{"formula": "monoclinic Cd2Si2AsP3", "sg": "C2", "case": "C substituting for As (CAs), growth conditions giving the lowest defect formation energy", "xc": "r2SCAN with HSE06 band edges", "ΔHf (EF = E_VBM + Eg/2) [eV]": 2.08}
{"formula": "orthorhombic GeAsS", "sg": "Pnna", "case": "Cl substituting for S (ClS), growth conditions giving the lowest defect formation energy", "xc": "r2SCAN+rVV10 with HSE06 band edges", "remark": "further charges may be stable", "ΔHf (EF = E_VBM + Eg/2) [eV]": 1.00}
{"formula": "half-Heusler ZrCoBi", "case": "O substituting for Bi (OBi), growth conditions giving the lowest defect formation energy", "xc": "r2SCAN with HSE06 band edges", "ΔHf (EF = E_VBM + Eg/2) [eV]": 5.71}
{"formula": "monoclinic HgCd2S3", "sg": "Cc", "case": "S-site vacancy (VS), Wyckoff site 4a, (x, y, z) = (0.37, 0.42, 0.12), atomic chemical potentials minimizing the defect formation energy", "xc": "r2SCAN+rVV10 with HSE06 band edges", "remark": "further charges may be stable", "ΔHf (EF = E_VBM + Eg/2) [eV]": 1.32}
{"formula": "monoclinic SiSeS", "sg": "P2_1/c", "case": "N substituting for S (NS), growth conditions giving the lowest defect formation energy", "xc": "r2SCAN+rVV10 with HSE06 band edges", "ΔHf (EF = E_VBM + Eg/2) [eV]": 2.25}
{"formula": "rhombohedral Bi6GeTe10", "sg": "R-3m", "case": "Te-site vacancy (VTe), Wyckoff position 6c at (0, 0, 0.18), growth conditions giving the defect its lowest formation energy", "xc": "r2SCAN+rVV10 with HSE06 band edges", "remark": "further charges may be stable", "ΔHf (EF = E_VBM + Eg/2) [eV]": 1.46}
{"formula": "YMgAlSe4", "sg": "Imma", "case": "Er on Y's site, in the growth that favours it most", "xc": "r2SCAN+rVV10 with HSE06 band edges", "ΔHf (EF = E_VBM + Eg/2) [eV]": 0.01}
{"formula": "cubic ordered In0.875Al0.125P", "sg": "F-43m", "case": "Fe substituting for In (FeIn), Wyckoff site 4a, (x, y, z) = (0, 0, 0), atomic chemical potentials minimizing the defect formation energy", "xc": "r2SCAN+rVV10 with HSE06 band edges", "ΔHf (EF = E_VBM + Eg/2) [eV]": 1.46}
{"formula": "La3YO6", "sg": "R-3", "case": "Cl on O's site, site 18f at 0.03 0.21 0.41, in the growth that favours it most", "xc": "r2SCAN with HSE06 band edges", "ΔHf (EF = E_VBM + Eg/2) [eV]": -0.27}
{"formula": "MgAl2Se4", "sg": "R-3m", "case": "Al vacancy, in the growth that favours it most", "xc": "r2SCAN+rVV10 with HSE06 band edges", "remark": "further charges may be stable", "ΔHf (EF = E_VBM + Eg/2) [eV]": 1.33}
{"formula": "triclinic K2GeSe3", "sg": "P-1", "case": "Se-site vacancy (VSe), Wyckoff 2i, x = 0.37, y = 0.81, z = 0.92, growth conditions giving the defect its lowest formation energy", "xc": "r2SCAN+rVV10 with HSE06 band edges", "remark": "further charges may be stable", "ΔHf (EF = E_VBM + Eg/2) [eV]": 0.99}
{"formula": "monoclinic La2SiO5", "sg": "C2/c", "case": "N substituting for O (NO), 8f position, fractional coordinates 0.2, 0.44, 0.43, synthesis conditions most favouring the defect", "xc": "r2SCAN with HSE06 band edges", "ΔHf (EF = E_VBM + Eg/2) [eV]": 1.68}